{"formula": "Sb2S3", "sg": "P-1", "xc": "r2SCAN and r2SCAN+rVV10", "electronic permittivity": 6.87, "ionic permittivity": 3.68, "refractive index": 2.62, "birefringence": 0.190, "reflectance below the gap": 0.201, "electronic polarisability [Å³ per formula unit]": 22.1, "experiment": "Sb2S3 (Pnma): electronic permittivity 9.5 (along c, 320 K, infrared reflectance), refractive index 3.308 (at 1550 nm, crystalline state, ellipsometry); Sb2S3 (stibnite, Pnma): size of the birefringence 0.37 (single crystal, at 431 nm, difference of two measured principal indices)"}
{"formula": "Y2Au5Zn5", "sg": "Pmmm", "xc": "DFT (r2SCAN)", "interband ε2 (3 eV)": 10, "interband ε2 (5 eV)": 7.6}
{"formula": "LaNiO3", "sg": "R-3c", "xc": "r2SCAN+U", "interband ε2 (0.5 eV)": 5.9, "interband ε2 (0.75 eV)": 5.6, "interband ε2 (1 eV)": 8.1, "interband ε2 (1.25 eV)": 8.3, "interband ε2 (1.5 eV)": 5.4, "interband ε2 (2 eV)": 3.3}
{"formula": "In2SnSiP4", "sg": "Fmm2", "xc": "DFT (r2SCAN)", "shear modulus [GPa]": 33.3, "Young's modulus [GPa]": 84.3, "Poisson ratio": 0.26, "density [g/cm³]": 4.40, "hydrostatic bulk modulus [GPa]": 55.3, "universal anisotropy index": 1.2}
{"formula": "Sr2AlNbO6", "sg": "Fm-3m", "case": "+3.6% uniaxial strain along [111]", "xc": "GLLB-SC", "remark": "doubtful: the result may have an error that comes from the set-up or the analysis", "hole mass (harmonic mean over directions) [m_e]": 1.589}
{"formula": "monolayer ZrS2 on RhTe2", "xc": "r2SCAN+rVV10 with HSE06 band edges", "remark": "this method failed a lab check: a barrier's change between two contacts, against spectra", "electron barrier [eV]": 0.316, "hole barrier [eV]": 1.67}
{"formula": "Ba2AlSiP", "sg": "P21/m", "case": "(010) facet, film thickness 17.3 Å", "xc": "optB88-vdW", "surface ionization energy [eV]": 3.1}
{"formula": "BiInSe2Te", "sg": "R-3m", "xc": "optB86b-vdW", "calculated smallest direct gap [eV]": 0.520}
{"formula": "HfZrO4", "sg": "Pc", "case": "Y_Zr–La_Zr center, long-range-ordered alloy", "xc": "hybrid DFT (HSE06)", "remark": "the host may rearrange around La_Zr–Y_Zr(+2); shallow levels aren't counted", "highest stable charge [e]": 2}
{"formula": "Li6MgH8", "sg": "Fm-3m", "xc": "DFT (r2SCAN)", "mean electron effective mass [electron masses]": 0.71}
{"formula": "La4N2Te2S", "sg": "C2/m", "xc": "r2SCAN+rVV10", "bulk over shear modulus": 1.87, "longitudinal sound speed [km/s]": 4.03, "transverse sound speed [km/s]": 2.25, "mean sound speed [km/s]": 2.50, "Debye temperature [K]": 250, "minimum lattice thermal conductivity [W/(m K)]": 0.53}
{"formula": "Ag2CuAlTe4", "sg": "I-4", "xc": "r2SCAN+rVV10", "states at the Fermi level per eV per atom of its element (Ag 4d)": 0.31, "states at the Fermi level per eV per atom of its element (Cu 3d)": 0.63, "states at the Fermi level per eV per atom of its element (Al 3p)": 0.075, "states at the Fermi level per eV per atom of its element (Te 5s)": 0.010, "states at the Fermi level per eV per atom of its element (Te 5p)": 1.13}